First-principles data

Q: What does PBEsol give for NaTl-type LiCd (space group Fd-3m, #227)?
A: The lowest optical phonon frequency at Γ (imaginary shown as negative) is 119.6 cm⁻¹, the mean linear expansion coefficient α at 300 K is 25.91 10⁻⁶/K, the Grüneisen γ(300 K) is 1.504, the constant-pressure heat capacity (Cp) at 300 K is 48.14 J/(mol K) and the S(298.15 K) is 70.24 J/(mol K).
Measurements on it find a linear thermal expansion coefficient of 38 10⁻⁶/K (293 K).

Task: estimate the a learned potential, quasi-harmonic to first order, at constant pressure, on a structure that the potential relaxed and DFT didn't result for Ho2AlGe2 (space group P4/mbm).
Answer: MLIP-predicted specific heat at constant pressure at 300 K 121.5 J/(mol K)

Q: What does r2SCAN+U, quasi-harmonic to first order, at constant pressure give for rhombohedral AlCr(BO₃)₂ (space group R-3, #148)?
A: The r2SCAN+U isobaric heat capacity at 300 K is 144 J/(mol K).

Q: What does PET-OMAD-S (machine-learned potential) give for tetragonal SrCaTe₂ (space group P4/mmm, #123)?
A: The mean linear expansion coefficient α at 300 K is 13.23 10⁻⁶/K, the Grüneisen γ(300 K) is 1.264, the constant-pressure heat capacity (Cp) at 300 K is 98.80 J/(mol K) and the S(298.15 K) is 174.52 J/(mol K).

Task: estimate the PBEsol, quasi-harmonic to first order, at constant pressure result for AlB2-type titanium diboride (TiB2).
Answer: molar heat capacity Cp at 300 K using the PBEsol functional 44.1 J/(mol K)
In the lab, it shows a heat capacity of 10.58 cal/(mol K) (298 K).

Task: estimate the PBEsol result for tetragonal WCu (space group P4/nmm, #129).
Answer: S(298.15 K) 70.66 J/(mol K)

Task: estimate the PET-OMAD-S (machine-learned potential) result for PbFCl-type SrFBr.
Answer: lowest optical phonon frequency at Γ (imaginary shown as negative) 88.56 cm⁻¹, mean linear expansion coefficient α at 300 K 24.36 10⁻⁶/K, Grüneisen γ(300 K) 1.639, constant-pressure heat capacity (Cp) at 300 K 73.44 J/(mol K) and S(298.15 K) 109.71 J/(mol K)

Q: What does PET-OMAD, harmonic (on a structure that the potential relaxed and DFT didn't) give for monoclinic CsInSnTe₄ (space group P2, #3) (element: In)?
A: The upper-to-lower edge frequency ratio of the lowest phonon band gap (machine-learning potential, 1 if no gap) is 1.33, the ZPE (MLIP) is 17.1 meV per atom, the vibrational entropy at 298 K by a learned potential is 357.7 J/(mol K), the constant-volume heat capacity CV at 298 K (MLIP, harmonic approximation) is 170.8 J/(mol K), the In-projected average phonon frequency ⟨ω⟩ (ML potential) is 114 cm⁻¹ and the one-dimensional root-mean-square displacement of indium at 298 K (MLIP) is 0.163 Å.

Q: What does a learned potential, harmonic, on a structure that the potential relaxed and DFT didn't give for Cs5Rb2Ni2F11 (space group I4mm)?
A: The upper-to-lower edge frequency ratio of the lowest phonon band gap (machine-learning potential, 1 if no gap) is 1.09, the ZPE (MLIP) is 32.2 meV per atom and the vibrational entropy at 298 K by a learned potential is 704 J/(mol K).

Q: What does PET-OMAD-S (machine-learned potential) give for CsYTe2 (space group R-3m)?
A: The S(298.15 K) is 193.80 J/(mol K).

Task: estimate the PBEsol result for trigonal Cd₂STe (space group P3m1, #156).
Answer: lowest optical phonon frequency at Γ (imaginary shown as negative) 29.90 cm⁻¹, mean linear expansion coefficient α at 300 K 4.448 10⁻⁶/K, CTE perpendicular to c at 300 K 6.537 10⁻⁶/K, linear thermal expansion coefficient parallel to the c axis at 300 K 0.269 10⁻⁶/K, Grüneisen γ(300 K) 0.477 and constant-pressure heat capacity (Cp) at 300 K 95.64 J/(mol K)

Q: What does PET-OMAD, quasi-harmonic to first order, at constant pressure (on a structure that the potential relaxed and DFT didn't) give for MgNb2S4 (space group Pm)?
A: The MLIP-predicted specific heat at constant pressure at 300 K is 154.0 J/(mol K).

Q: What does PBEsol give for rock-salt CsCl (space group Fm-3m)?
A: The mean linear expansion coefficient α at 300 K is 35.04 10⁻⁶/K, the Grüneisen γ(300 K) is 1.575, the constant-pressure heat capacity (Cp) at 300 K is 51.64 J/(mol K) and the S(298.15 K) is 104.46 J/(mol K).
When CsCl (CsCl structure, Pm-3m) is measured, the heat capacity is 52.46 J/(mol K) (299 K). When CsCl (CsCl type, Pm-3m) is measured, the Grüneisen parameter is 2.03 (298 K). When CsCl (Pm-3m) is measured, the linear thermal expansion coefficient is 54 10⁻⁶/K (polycrystal, 273 K) and the standard entropy is 101.17 J/(mol K) (298 K).

Task: estimate the PBEsol result for fluorite-type SrCl2 (space group Fm-3m).
Answer: mean linear expansion coefficient α at 300 K 22.70 10⁻⁶/K, Grüneisen γ(300 K) 1.802, constant-pressure heat capacity (Cp) at 300 K 74.67 J/(mol K) and S(298.15 K) 113.73 J/(mol K)
In experiments on it, the linear thermal expansion coefficient is 24.2 10⁻⁶/K (300 K, cast, smoothed values, fused quartz push-rod dilatometry), the heat capacity is 79.19 J/(mol K) (298 K) and the standard entropy is 28 cal/(mol K) (298 K).

Q: What does PBEsol, harmonic, at constant volume give for tetragonal UNpSe₅ (space group P4₂mc, #105)?
A: The constant-volume heat capacity at 298 K (PBEsol, harmonic approximation) is 168.7 J/(mol K).

Q: What does PBEsol, quasi-harmonic to first order, at constant pressure, with the electrons' part, if any give for cubic ZnGa₃As₄ (space group P-43m, #215)?
A: The molar heat capacity Cp at 300 K using the PBEsol functional is 190.4 J/(mol K).

Task: estimate the PET-OMAD-S (machine-learned potential) result for Ga3AlP4 (space group R3m).
Answer: S(298.15 K) 203.60 J/(mol K)

Q: What does PBEsol, quasi-harmonic to first order, at constant pressure, with the electrons' part, if any give for ScPdSn (space group P-62c)?
A: The molar heat capacity Cp at 300 K using the PBEsol functional is 73.8 J/(mol K).

Q: What does r2SCAN, harmonic, at constant volume give for half-Heusler ZrPtSn?
A: The constant-volume heat capacity at 298 K (r2SCAN, harmonic approximation) is 71.4 J/(mol K).

Q: What does PET-OMAD-S (machine-learned potential) give for O3-sodium cobalt oxide (NaCoO2) (space group R-3m, #166)?
A: The S(298.15 K) is 61.44 J/(mol K).

Task: estimate the PBEsol, harmonic result for HoAg2In (space group Fm-3m).
Answer: upper bound over lower bound of the lowest phononic bandgap from DFT-PBEsol (taken as 1 without a gap) 1, PBEsol zero-point energy 17.9 meV per atom and vibrational entropy at 298 K (PBEsol) 185.6 J/(mol K)

Task: estimate the PBEsol result for tetragonal Sr₂Bi (space group I4/mmm, #139).
Answer: S(298.15 K) 151.95 J/(mol K)

Q: What does r2SCAN, quasi-harmonic to first order, at constant pressure give for cubic Ni₃InN (space group Pm-3m, #221)?
A: The CP (r²SCAN, T = 300 K) is 113.0 J/(mol K).

Task: estimate the PBEsol, harmonic result for Ca3GeN (space group Pm-3m).
Answer: upper bound over lower bound of the lowest phononic bandgap from DFT-PBEsol (taken as 1 without a gap) 1, PBEsol zero-point energy 36.4 meV per atom, vibrational entropy at 298 K (PBEsol) 158.0 J/(mol K) and constant-volume heat capacity at 298 K (PBEsol, harmonic approximation) 114.0 J/(mol K)